Crystal & Space group & Case & Method & Remark & Result \\
\hline
cubic nickel germanate (Ni$_{2}$GeO$_{4}$) & Fd$\bar{3}$m, No. 227 & - & PBEsol+U & - & static dielectric constant 9.3 \\
cubic Co$_{2}$NbGa & Fm$\bar{3}$m, No. 225 & (111)-oriented surface, top layer Co, then Ga & r2SCAN & - & work function 3.84 eV \\
cubic LuNi$_{4}$Sn & F$\bar{4}$3m, No. 216 & - & r2SCAN & - & unscreened plasma energy of free electrons 3.08 eV; sunlight absorbed by an opaque piece 42 %; daylight through a 10 nm film 23 %; mean interband ε2 from 800 to 2500 nm 41 \\
rock salt barium telluride & Fm$\bar{3}$m, No. 225 & Te self-interstitial & HSE06 & further charges may be stable & transition level above valence band (+2/0) 0.28 eV; transition level below conduction band (+2/0) 2.02 eV \\
trigonal RaCa$_{2}$As$_{2}$ & P$\bar{3}$m1, No. 164 & - & HSE06 & - & calculated least direct gap 2.19 eV; calculated band gap with spin-orbit coupling 2.03 eV; calculated least direct gap with spin-orbit coupling 2.17 eV \\
tetragonal LaPtGeO & P4/nmm, No. 129 & - & r2SCAN & - & mean Bader charge (La) 2.01 e; mean Bader charge (Pt) -0.80 e; mean Bader charge (Ge) 0.16 e; mean Bader charge (O) -1.36 e \\
cubic Cu$_{7}$PS$_{6}$ & P2$_{1}$3, No. 198 & - & r2SCAN & - & density 4.99 g/cm³ \\
orthorhombic Y$_{2}$As & Pnma, No. 62 & - & r2SCAN+rVV10 & - & states at the Fermi level per eV per atom of its element (Y 4d) 0.67; states at the Fermi level per eV per atom of its element (As 4s) 0.006; states at the Fermi level per eV per atom of its element (As 4p) 0.083 \\